First-principles data

When SrLa5Ag6 (space group Cmmm) is calculated with r²SCAN, the reflectance (λ = 450 nm) is 43 %, the reflectance (λ = 550 nm) is 57 %, the reflectance (λ = 633 nm) is 48 % and the reflectance (λ = 650 nm) is 48 %.